Computed values

rhombohedral Sb2Te3 (R-3m, no. 166) by PET-OMat-S+D3(BJ) (machine-learned potential) → cell volume V (hexagonal axes, 15 atoms) 479.5 Å³, volume per atom 31.97 Å³
rhombohedral AsTe2Tl (R-3m, no. 166) by DFT (PBEsol) (remark: doubtful: it relaxed to a cell whose proportions differ from the given one's by over 8%) → cell volume V (hexagonal axes) 353.0 Å³, number of atoms in the cell 12, volume per atom 29.42 Å³
cubic Cl3CsSn by PBE+D3 → cell volume V (5 atoms) 172.2 Å³, volume per atom 34.43 Å³
monoclinic CdRu3W3 (Cm, no. 8) by r2SCAN meta-GGA → cell volume V 2174 Å³, number of formula units Z 20
Li2LuIn (Fm-3m) by DFT (PBE) → cell volume V (Z = 4) 310.4 Å³, volume per atom 19.40 Å³
rhombohedral Cu4KNaP2 (R3m, no. 160) by HSE06 hybrid DFT → cell volume V (hexagonal axes) 582.2 Å³, number of atoms in the cell 24, volume per atom 24.26 Å³
La8As3PTe4 (R-3m) by r²SCAN+rVV10 → cell volume V (hexagonal axes) 1500 Å³, number of formula units Z 3, volume per atom 31.25 Å³
monoclinic CoFe8Ni3 (P2/m, no. 10) by DFT (PBEsol) → cell volume V (12 atoms) 132.7 Å³, volume per atom 11.06 Å³